Computed values

crystal; space group; functional; result
SnZrHfSiO8; No. 47; PBEsol; "conventional cell volume 137.2 Å³; number of formula units Z 1; volume per atom 11.43 Å³"
LiCd15Ge15BiAs32; No. 81; HSEsol; "conventional cell volume 1587 Å³; number of atoms in the cell 64"
CaLaAlO4; I4mm; PBEsol; "conventional cell volume 167.4 Å³; number of formula units Z 2; volume per atom 11.96 Å³"
Cu2Ac3Se2; No. 166; r²SCAN; conventional cell volume (hexagonal axes, 21 atoms) 595.6 Å³
CoPt6Fe5; Cmmm; PET-OMat-S (machine-learned potential); "conventional cell volume (Z = 2) 333.9 Å³; volume per atom 13.91 Å³"
GaAlAg2Se4; No. 7; HSE06; "conventional cell volume 400.8 Å³; number of formula units Z 2"
NiScP; No. 62; r²SCAN; "conventional cell volume 166.0 Å³; number of atoms in the cell 12"
Cu2CsCl3; No. 63; r2SCAN+rVV10; conventional cell volume (24 atoms) 592.8 Å³